Computed values

According to HSE06 with spin–orbit coupling, KTe2Y (space group R-3m) has an intrinsic Seebeck coefficient along the c axis at 900 K of -680 μV K⁻¹.
At the r2SCAN with spin–orbit coupling level, Ag2CuSbSe4 (space group I-42m) (remark: The undoped crystal's own electrons and holes change the coefficient by 10 μV/K or more up to 10²⁰ per cm³ at 300 K, up to 10²¹ at 600 K and up to 10²¹ at 900 K, and the second set's often at heavier doping and lower temperature too. Those values hang on the overlap, and on giving electrons and holes the same relaxation time. r2SCAN can close a real gap) shows a S_a (undoped, 300 K) of 8 μV K⁻¹, a S_a (undoped, 600 K) of 1 μV K⁻¹, a S_a (undoped, 900 K) of -10 μV K⁻¹, an intrinsic Seebeck coefficient along the c axis at 300 K of 27 μV K⁻¹, an intrinsic Seebeck coefficient along the c axis at 600 K of 62 μV K⁻¹ and an intrinsic Seebeck coefficient along the c axis at 900 K of 89 μV K⁻¹.
According to HSE06 with spin–orbit coupling, TiAl3-type Ga3Ta has a S_a (undoped, 300 K) of 0 μV K⁻¹, a S_a (undoped, 600 K) of -1 μV K⁻¹, a S_a (undoped, 900 K) of -6 μV K⁻¹, an intrinsic Seebeck coefficient along the c axis at 300 K of -44 μV K⁻¹, an intrinsic Seebeck coefficient along the c axis at 600 K of -56 μV K⁻¹ and an intrinsic Seebeck coefficient along the c axis at 900 K of -48 μV K⁻¹.
At the HSE06 with spin–orbit coupling level, Rb3Au3Sb2 (space group R-3m) shows a S_a (undoped, 900 K) of -547 μV K⁻¹ and an intrinsic Seebeck coefficient along the c axis at 900 K of 403 μV K⁻¹.
According to HSE06 with spin–orbit coupling, AsIn4P3 (space group P-43m) has an intrinsic S at 600 K of -660 μV K⁻¹ and an intrinsic S at 900 K of -408 μV K⁻¹.
At the HSE06 with spin–orbit coupling level, AsBa2BiZn (space group P21/m) shows a Seebeck coefficient S of the undoped material in its most conductive direction at 300 K of 657 μV K⁻¹, a Seebeck coefficient S of the undoped material in its most conductive direction at 600 K of 319 μV K⁻¹, a Seebeck coefficient S of the undoped material in its most conductive direction at 900 K of 202 μV K⁻¹, an undoped Seebeck coefficient along the second-best conducting direction at 600 K of -84 μV K⁻¹ and an undoped Seebeck coefficient along the second-best conducting direction at 900 K of -45 μV K⁻¹.
According to r2SCAN with spin–orbit coupling, CaBiO3 (space group P21/c) (remark: The undoped crystal's own electrons and holes change the coefficient by 10 μV/K or more up to 10¹⁹ per cm³ at 900 K, and the second set's often at heavier doping and lower temperature too. Those values hang on the gap, and on giving electrons and holes the same relaxation time. r2SCAN usually makes a gap too narrow. HSE06 gives these bands a gap of 1.44 eV) has an intrinsic S at 600 K of -227 μV K⁻¹ and an intrinsic S at 900 K of -187 μV K⁻¹.
At the r2SCAN with spin–orbit coupling level, half-Heusler TiNiSn (space group F-43m) (remark: The undoped crystal's own electrons and holes change the coefficient by 10 μV/K or more up to 10¹⁹ per cm³ at 600 K and up to 10²⁰ at 900 K, and the second set's often at heavier doping and lower temperature too. Those values, of which some even have their sign reversed, hang on the gap, and on giving electrons and holes the same relaxation time. HSE06 gives these bands a gap of 0.60 eV) shows an intrinsic S at 300 K of -215 μV K⁻¹, an intrinsic S at 600 K of -95 μV K⁻¹ and an intrinsic S at 900 K of -58 μV K⁻¹.
At the HSE06 with spin–orbit coupling level, Co2Se4Zn (space group Fd-3m) shows an intrinsic S at 600 K of -103 μV K⁻¹ and an intrinsic S at 900 K of -73 μV K⁻¹.
At the HSE06 with spin–orbit coupling level, SnSe2 (space group R-3m) shows a S_a (undoped, 600 K) of -381 μV K⁻¹, a S_a (undoped, 900 K) of -282 μV K⁻¹, an intrinsic Seebeck coefficient along the c axis at 600 K of -211 μV K⁻¹ and an intrinsic Seebeck coefficient along the c axis at 900 K of -140 μV K⁻¹.
According to r2SCAN with spin–orbit coupling, PPdPr (space group P63/mmc) (remark: The undoped crystal's own electrons and holes change the coefficient by 10 μV/K or more up to 10²¹ per cm³ at 300 K, up to 10²¹ at 600 K and up to 10²¹ at 900 K, and the second set's often at heavier doping and lower temperature too. Those values, of which some even have their sign reversed, hang on the overlap, and on giving electrons and holes the same relaxation time. r2SCAN can close a real gap. In the DFT code and without spin-orbit coupling, HSE06 gives these bands no gap) has a S_a (undoped, 300 K) of -2 μV K⁻¹, a S_a (undoped, 600 K) of -4 μV K⁻¹, a S_a (undoped, 900 K) of -4 μV K⁻¹, an intrinsic Seebeck coefficient along the c axis at 300 K of -24 μV K⁻¹, an intrinsic Seebeck coefficient along the c axis at 600 K of -61 μV K⁻¹ and an intrinsic Seebeck coefficient along the c axis at 900 K of -90 μV K⁻¹.
At the r2SCAN with spin–orbit coupling level, AgC2O2 (space group P21/c) shows an intrinsic S at 900 K of -736 μV K⁻¹.